Simulation summary

Ga7AlSb8 in F-43m | r²SCAN+rVV10 | specific heat capacity at 300 K 0.255 J g⁻¹ K⁻¹
ferroelectric lithium tantalate | r2SCAN meta-GGA | specific heat capacity at 300 K 0.408 J g⁻¹ K⁻¹